Formula, Space group, System, Functional, Remark, Result
TmAl3C3, P63/mmc, -, HSE, 4f levels left out, calculated minimum vertical gap between the valence and conduction bands 1.93 eV
Ba2AgCuP2, P-6m2, -, PET-OMat-S (machine-learned potential), -, mean atomic volume 25 Å3/atom
(100) TiIr surface, P4/mmm, "Ti-terminated, with Ir beneath and, on the other side, Ir-terminated, with Ti beneath", r²SCAN, -, average surface energy 2.79 J/m2; directionally averaged mean tensile surface stress f 1.3 N/m
SrIrZnGa, R3m, -, r²SCAN, -, abs(CQ) for Zn 29.2 MHz; highest ν_NQR(Zn) 8.77 MHz; zz component of the Ga electric-field-gradient tensor in its principal axis system 14.7 ×10²¹ V/m²; quadrupole asymmetry parameter for gallium 0.00; abs(CQ) for Ga 60.7 MHz; highest ν_NQR(Ga) 30.3 MHz
Mg2PN3, Cc, (101) surface, r²SCAN, may be polar, surface energy 2.1 J/m2
Mg2InIrO6, R3, -, r²SCAN, -, modulus of rigidity 77.4 GPa; elastic modulus 202 GPa; Poisson's ratio 0.30; density 6.79 g/cm³; K 170 GPa; elastic anisotropy index Aᵁ 0.03
Ti3Ta3Sn2, R32, -, r²SCAN, -, electron occupation of the 5p subshell per tin atom 3.1; occupied Sn 5p band center relative to the Fermi level -3.36 eV
MgIn2N2, R-3m, at 300 K, r²SCAN, -, κph 9.7 W/mK; lattice thermal conductivity without isotope scattering 9.7 W/mK; lattice thermal conductivity κL for 100 nm grains 6.0 W/mK; thermal diffusivity due to phonons 4.1 mm²/s; ρc_v 2.37 MJ/(m³ K); heat-capacity-weighted anharmonic phonon linewidth as a percentage of frequency 2.8
Ni2InBi, P-6m2, "antimony at the bismuth position (SbBi) (site 1 of 2), on 1 of 9 sublattice sites", r²SCAN, -, a-axis length 5.354 Å; length of lattice vector c 8.620 Å; mean distance between the dopant and its 6 nearest neighbours 2.617 Å; change in cell volume per atom -0.677 %
(0001) La7YTi8Sb8O48 surface, P312, -, r²SCAN, -, surface energy 1.4 J/m2
Zr6InAl, Pm-3, "germanium at the aluminum position (GeAl), on 1 of 4 sublattice sites", HSE, -, energy of substitution -0.4 eV
C10H11N3O2, P-1, -, r2SCAN+rVV10, -, electron occupation of the 2p subshell per carbon atom 2.8; occupied C 2p band centre relative to the VBM -5.48 eV; electron occupation of the 1s subshell per hydrogen atom 0.7; occupied H 1s band centre relative to the VBM -6.32 eV; electron occupation of the 2p subshell per oxygen atom 4.4; occupied O 2p band centre relative to the VBM -4.33 eV